First-principles data

r2SCAN meta-GGA gives AuInAs2 (space group C2/m) a bulk modulus K of 59 GPa. r²SCAN+rVV10 gives Mn2TiSe6 (space group C2/m) (remark: has imaginary modes; without LO-TO splitting) an ω_max(Γ) of 306 cm⁻¹. BEEF-vdW gives SrYMg4Pt2 (space group Amm2) a mean density of states in a window of roughly ±0.2 eV centred on EF of 0.590 states/eV per atom. r²SCAN+rVV10 gives CsNa5Sb2 (space group Immm, #71) an EFG Vzz (Cs) of 11.2 ×10²¹ V/m², a Cs-site field-gradient asymmetry parameter of 0.16, a size of the Cs NMR quadrupolar coupling CQ of 0.925 MHz, a highest nuclear quadrupole resonance frequency of cesium of 0.198 MHz, an EFG Vzz (Sb) of 6.26 ×10²¹ V/m² and a Sb-site field-gradient asymmetry parameter of 0.68. r²SCAN+rVV10 predicts that cubic TaN(100) grown on chalcopyrite AgInTe2(001) has a shortest distance across the interface of 2.79 Å and a dipole-induced potential shift at the interface of -2.29 eV. r2SCAN meta-GGA gives Pt6AlSn5 (space group P-62m) a mass per unit volume of 12.58 g/cm³, an E_compound − E_competing phases of 42 meV/atom, a cohesive energy of 5.15 eV atom⁻¹ and an electronic DOS g(EF) of 0.35 per eV per atom. r²SCAN+U shifted to the HSE06 gap predicts that Fe4O5 (space group Cmcm) has a refractive index at 589 nm for light polarized along a of 2.73, a refractive index along the b axis at 589 nm of 2.10 and a refractive index nc at 589 nm of 2.13. r²SCAN+U, at the ground state's structure predicts that cubic Gd2O3 has an estimated depth of the Ce³⁺ 5d level below the conduction band edge of 0.36 eV. r²SCAN+U predicts that CoCrPaO6 (space group P-1, #2) has an opposite-spin valence band edge below the VBM of 0.16 eV and a spin splitting between the conduction band edges of 0.82 eV. r²SCAN+rVV10 predicts that Rb2SnSeS2 (space group C2/m, #12) has a barycentre of the filled part of the Se 4p band referenced to the valence band edge Ev of -0.84 eV, a S 3p PDOS per atom integrated over occupied states of 4.9 and a barycentre of the filled part of the S 3p band referenced to the valence band edge Ev of -1.57 eV. r2SCAN meta-GGA predicts that a sheet of WReSeS3 (-2% uniaxial strain along a shortest lattice vector) (remark: doubtful) has a WF of 4.3 eV. r²SCAN+U predicts that MnGeO2(BO3) (space group P21/c, #14) has a mass per unit volume of 3.99 g/cm³ and an E_compound − E_competing phases of 141 meV/atom. r2SCAN meta-GGA predicts that YbNiAl (space group P-62m, #189) has an Al 3p PDOS per atom integrated over occupied states of 2.1 and a DOS-weighted average of E − EF over occupied Al 3p states of -2.77 eV. r²SCAN with HSE06 band edges predicts that La_Li in ferroelectric LiNbO3 (remark: further charges may be stable) has a charge-state transition level (3+/2+) referenced to the VBM of 0.74 eV and a charge-state transition level (3+/2+) under the CBM of 4.29 eV. r²SCAN+rVV10 predicts that Rb3KAg2P2 (space group Pm, #6) has an electron effective mass me* along the b direction of 0.22 m_0, a me* at 7° from [10−1] of 0.63 m_0 and a me* at 6° from [101] of 0.86 m_0. r2SCAN meta-GGA predicts that Ba2Ag3ZnGa4 (space group P-4m2, #115) has a shear modulus μ of 18.6 GPa, a Young's modulus of 50.2 GPa, a ν of 0.35, a mass per unit volume of 6.76 g/cm³, a hydrostatic bulk modulus of 54.2 GPa and an elastic anisotropy index Aᵁ of 1.3. r2SCAN meta-GGA predicts that B4NPAs2 (space group P-4m2, #115) has an a-axis length of 3.160 Å, a c-axis length of 8.905 Å, a mass per unit volume of 4.446 g/cm³ and an average nearest-neighbor distance ⟨dNN⟩ of 1.901 Å. r2SCAN meta-GGA predicts that PuRh3C (space group Pm-3m, #221) has a cohesive energy of 5.76 eV atom⁻¹, a mass per unit volume of 12.77 g/cm³ and an E_form (SOC) of -0.343 eV atom⁻¹. r²SCAN+U predicts that Cs2LiCeF6 (space group Fm-3m, #225) (remark: the magnetic order is undecided) has a maximum local moment m_max of 0.94 μ_B, a magnetic polarization J of 0.07 T and an energy advantage of parallel spin alignment over the best alternative arrangement of 0.0 meV per magnetic atom. r2SCAN meta-GGA predicts that Nb2AuN (space group Cmcm, #63) has an unscreened Drude ħω_p of 3.79 eV, a smallest eigenvalue of the unscreened plasma frequency tensor of 2.12 eV, an energy of the lowest plasmon mode of 14.92 eV, an absorptance averaged over the solar spectrum in the opaque limit of 40 %, a visible light transmittance of a 10 nm film of 18 % and a width of the energy range where the principal components of Re ε differ in sign of 0.00 eV. r2SCAN meta-GGA predicts that Hf2PdAl2 (space group P4/mbm, #127) has an E_f of -0.6 eV atom⁻¹. r2SCAN meta-GGA gives CsCl-type LiMg an interband ε2 at 0.5 eV of 20, an interband ε2 at 0.75 eV of 4.5, an interband ε2 at 1 eV of 2.6, an interband ε2 at 1.25 eV of 13, an interband ε2 at 1.5 eV of 13 and an interband ε2 at 2 eV of 16. r²SCAN+rVV10 gives Fm-3m Co2MnSi(110) on Fm-3m Al(110) an ideal work of separation of 3.45 J/m^2, a shortest distance across the interface of 2.38 Å and a work function difference (Co2MnSi minus Al) of 0.572 eV. r2SCAN meta-GGA gives ZnBeO2(120) (space group Pna21, #33) a specific surface energy of 1.3 J/m^2.